Ge₃Se₄ [P2₁/m]
functional: r2SCAN+rVV10
magnetic moment: 0.00 μ_B/atom

K₆MgH₈ [Fm3̄m]
functional: r2SCAN
magnetic moment: 0.00 μ_B/atom

CsLiMgH₄ [P6₃]
functional: r2SCAN
magnetic moment: 0.00 μ_B/atom

MgRh₃O₆ [P2/m]
functional: r2SCAN
magnetic moment: 0.04 μ_B/atom

ZrNi₃Ge₂ [C2/m]
functional: r2SCAN
remark: the magnetic order is undecided
magnetic moment: 0.00 μ_B/atom

Ca₆SnS₈ [Fm3̄m]
functional: HSE06
magnetic moment: 0.00 μ_B/atom

HfNbCu₂ [Pm]
functional: r2SCAN
magnetic moment: 0.00 μ_B/atom

GdVO₄ (gadolinium vanadate) [P4/nbm]
functional: r2SCANh
magnetic moment: 1.17 μ_B/atom

TlBeCrS₃ [Cmcm]
functional: r2SCAN
magnetic moment: 0.00 μ_B/atom

Sc₆Se₂S [P2₁/c]
functional: r2SCAN
magnetic moment: 0.00 μ_B/atom

ZrBr (zirconium monobromide) [R3̄m]
functional: r2SCAN+D4
magnetic moment: 0.00 μ_B/atom

ScRh₃O₆ [Cmmm]
functional: r2SCAN
magnetic moment: 0.00 μ_B/atom